Calculated properties

- B₆As [#166]: r2SCAN meta-GGA large-polaron binding energy for holes 4 meV, binding energy E_b of the Frohlich electron polaron 3 meV
- CsSm₂CuSe₄ [#63]: r2SCAN meta-GGA large-polaron binding energy for holes 38 meV, binding energy E_b of the Frohlich electron polaron 37 meV
- Sn2OF5 [C2/m]: r2SCAN meta-GGA large-polaron binding energy for holes 326 meV, binding energy E_b of the Frohlich electron polaron 144 meV
- BaSr3Ti4O12 [I4mm]: r2SCAN meta-GGA large-polaron binding energy for holes 253 meV, binding energy E_b of the Frohlich electron polaron 171 meV